Simulation summary

crystal & space group & system & functional & absolute Seebeck coefficient S(T = 600 K) at doping level N = 1e+18 cm⁻³ [uV/K] & absolute Seebeck coefficient S(T = 600 K) at doping level N = 1e+19 cm⁻³ [uV/K] & absolute Seebeck coefficient S(T = 600 K) at doping level N = 1e+20 cm⁻³ [uV/K] & absolute Seebeck coefficient S(T = 600 K) at doping level N = 1e+21 cm⁻³ [uV/K] \\
\hline
cubic CaPtSi & No. 198 & free holes & HSE06 + SOC & 14 & 14 & 14 & 14 \\
monoclinic SrCa5Se6 & No. 12 & free carriers (electrons) & HSE06 + SOC & -579 & -381 & -192 & -53 \\
YBiO4 & P21/c & electrons & HSE06 + SOC & -485 & -290 & -122 & -39 \\
cubic Ca6HfS8 & No. 225 & free holes & HSE06 + SOC & 671 & 474 & 281 & 124 \\